* Nb₂WSe₂S₄ (Cm, monoclinic): r2SCAN+rVV10 distance to the convex hull 34 meV atom⁻¹, cohesion energy 5.43 eV per atom, Fermi-level density of states 0.25 per eV per atom, γ_band 5.40 mJ/(mol K²), ρ 6.05 g/cm3, spin-orbit-corrected formation energy per atom -1.016 eV per atom
* Sr₆Mg₂In (Fmmm, orthorhombic): r2SCAN distance to the convex hull 36 meV atom⁻¹, cohesion energy 2.00 eV per atom, Fermi-level density of states 0.86 per eV per atom, γ_band 18.36 mJ/(mol K²), ρ 3.00 g/cm3